DFT results

In3Ga2P2Bi3 (C2) | r2SCAN+D3(BJ)+SOC | cell volume V (Z = 2): 597.1 Å³ | volume per atom: 29.85 Å³
CsBiNb2O7 (Amm2) | r²SCAN | unit-cell volume (Z = 2): 351.8 Å³ | volume per atom: 15.99 Å³
CrMoN2 (P-3m1) | MACE-MPA-0 (machine-learned potential) | unit cell volume: 37.04 Å³ | number of atoms in the cell: 4
CdZnSe2 (R3m) | GGA-PBE | unit-cell volume (hexagonal axes): 317.6 Å³ | number of atoms in the cell: 12
Ge2BiSbSe5 (Cm) | HISS | cell volume V: 496.8 Å³ | number of formula units Z: 2
VPtAl2 (P4/mmm) | r²SCAN | unit-cell volume: 56.68 Å³ | number of formula units Z: 1
SrAs2O4 (C2/m) | r2SCAN+rVV10 | volume of the conventional unit cell: 477.1 Å³ | number of atoms in the cell: 28
Ni6CdAlC2 (P4/mmm) | MACE-MPA-0 (machine-learned potential) | unit cell volume: 110.6 Å³ | number of atoms in the cell: 10 | volume per atom: 11.06 Å³
SrPtO3 (Pnma) | r2SCAN+rVV10 | conventional cell volume (20 atoms): 248.0 Å³
Mg4ZnS4Te (I-4) | SevenNet-l3i5 (machine-learned potential) | unit cell volume: 486.7 Å³ | number of atoms in the cell: 20
K2Sb2SSe3 (P1) | GAM | conventional cell volume: 284.6 Å³ | number of formula units Z: 1
BaSrBiI (R3m) | HISS | cell volume V (hexagonal axes): 530.5 Å³ | number of atoms in the cell: 12 | volume per atom: 44.21 Å³
Sr3Fe2O5 (Immm) | SevenNet-0 (machine-learned potential) | volume of the unit cell (Z = 2): 301.5 Å³
antifluorite Li2S (Fm-3m) | vdW-DF-cx | cell volume: 185.9 Å³ | number of atoms in the cell: 12
MoMnAs (P-43m) | r2SCAN+rVV10 | cell volume V (Z = 4): 182.5 Å³
cubic SrTiO3 (Pm-3m) | r2SCANh | volume of the unit cell (Z = 1): 59.10 Å³
Mg3W2Cl12 (P-31m) | r2SCAN+rVV10 | volume of the conventional unit cell: 394.2 Å³ | number of formula units Z: 1
B2 YCu | DFT-LDA | unit cell volume: 38.42 Å³ | number of atoms in the cell: 2
Sc5Bi4Te (Immm) | GAM | volume of the conventional unit cell (20 atoms): 558.2 Å³
In3GaAl2Sb6 (Pmm2) | r²SCAN | conventional cell volume: 385.6 Å³ | number of atoms in the cell: 12
HfTaTe4 (P2/m) | rev-vdW-DF2 | unit cell volume (6 atoms): 168.3 Å³
Sc3Ga5O12 (Ia-3d) | HSE | unit cell volume: 1706 Å³ | number of formula units Z: 8 | volume per atom: 10.66 Å³
AuSnF3 (P2_1) | r2SCAN+rVV10 | volume of the conventional unit cell (Z = 16): 1242 Å³ | volume per atom: 15.53 Å³
RaMnCrO4 (Cc) | r²SCAN | unit cell volume: 472.6 Å³ | number of formula units Z: 4